Calculated properties

P63/mmc MnBi(10-11) on P63/mmc Os(10-10) | r²SCAN+rVV10 | ideal work of separation 3.73 J/m^2 | smallest cross-interface atomic separation 2.46 Å | junction contact potential -1.66 eV
orthorhombic Pt$_3$Rb$_2$S$_4$ (No. 69) | r²SCAN+rVV10 | m$_e$* (DOS) 1.9 m_e | N$_C$ (300 K) 6.7e+19 cm⁻³ | energy distance from the lowest conduction band to the next 0.35 eV | hole effective mass 1.1 m_e | m$_h$* (DOS) 1.1 m_e | effective density of states in the valence band at room temperature 2.9e+19 cm⁻³
tetragonal Ag$_2$AuSn (No. 123) | MACE-MPA-0 (machine-learned potential) | shear modulus (VRH average) 11.62 GPa | Young's modulus E in the Hill approximation 33.12 GPa | elastic stiffness coefficient c$_{11}$ 87.68 GPa | elastic stiffness coefficient c$_{12}$ 71.31 GPa | elastic stiffness coefficient c$_{13}$ 63.46 GPa | elastic stiffness coefficient c$_{33}$ 90.16 GPa
tetragonal Li$_2$O (No. 136) | DFT-LDA | min. optical phonon freq. at Γ (imag. as negative) 141.4 cm⁻¹